First-principles data

We ran DFT-r2SCAN on Sr2NbN3 (C2/c) and found that its avg. Bader charge (Sr) is 1.45 e, its avg. Bader charge (Nb) is 2.34 e and its avg. Bader charge (N) is -1.75 e. We ran DFT-r2SCAN on CaRuSn4 (I4/mcm) and found that its avg. Bader charge (Ca) is 1.36 e, its avg. Bader charge (Ru) is -0.89 e and its avg. Bader charge (Sn) is -0.12 e. When manganese orthoarsenate (Mn3(AsO4)2) (P21/c) is calculated with r2SCAN+U, the avg. Bader charge (Mn) is 1.58 e, the avg. Bader charge (As) is 2.82 e and the avg. Bader charge (O) is -1.30 e. When BeN6O14 (Fdd2) is calculated with r2SCAN+rVV10, the avg. Bader charge (Be) is 1.76 e, the avg. Bader charge (N) is 0.92 e and the avg. Bader charge (O) is -0.52 e.